Crystal	Symmetry	Case	Functional	Remark	Result
PbSn3Te4	Cmmm, #65	-	HSE06 + SOC	-	undoped Seebeck coefficient (a, 300 K) 26 μV/K; undoped Seebeck coefficient (a, 600 K) 38 μV/K; undoped Seebeck coefficient (a, 900 K) 58 μV/K; undoped Seebeck coefficient (b, 300 K) 37 μV/K; undoped Seebeck coefficient (b, 600 K) 45 μV/K; undoped Seebeck coefficient (b, 900 K) 66 μV/K
Cs4Au2BiAs	Amm2, #38	-	HSE06	-	theoretical least direct gap 1.68 eV; theoretical band gap with spin-orbit coupling 1.41 eV; theoretical least direct gap with spin-orbit coupling 1.57 eV
cubic NdTe (100) on top of cubic Cr (100)	-	-	r2SCAN+rVV10	-	work of separation 1.44 J/m²; shortest distance across 2.67 Å; contact potential -0.53 eV
Cu3AsSe4	I-42m	(102) surface, ending in Cu3AsSe4 over Cu3AsSe4	r²SCAN	-	outer atoms move out from slab middle (As) 0.11 Å
Au3Ag2	C2/m, #12	+1.2% biaxial strain in the (001) plane	PBEsol	-	theoretical band gap 0.00 eV
Rb2NaWF6	Fm-3m	-	r2SCAN+U	-	field gradient Vzz (Rb) 0.00 ×10²¹ V/m²; field gradient Vzz (Na) 0.00 ×10²¹ V/m²; field gradient Vzz (W) 0.00 ×10²¹ V/m²; field gradient Vzz (F) 7.54 ×10²¹ V/m²; field gradient's asymmetry (F) 0.00
Sr5Ir3O12	P-62m, #189	-	r²SCAN	metallic, and in good metals electrons carry most of the heat	bulk over shear modulus 2.00; longitudinal sound speed 5.34 km/s; transverse sound speed 2.92 km/s; mean sound speed 3.26 km/s; Debye temperature 404 K; minimum lattice thermal conductivity 1.1 W/(m K)
kesterite Cu2BeSnSe4	-	-	r2SCAN + SOC	The undoped crystal's own electrons and holes change the coefficient by 10 μV/K or more up to 10¹⁸ per cm³ at 600 K and up to 10¹⁹ at 900 K, and the second set's often at heavier doping and lower temperature too. Those values, of which some even have their sign reversed, hang on the gap, and on giving electrons and holes the same relaxation time. r2SCAN usually makes a gap too narrow. HSE06 gives these bands a gap of 1.12 eV	undoped Seebeck coefficient (300 K) -559 μV/K; undoped Seebeck coefficient (600 K) -268 μV/K; undoped Seebeck coefficient (900 K) -170 μV/K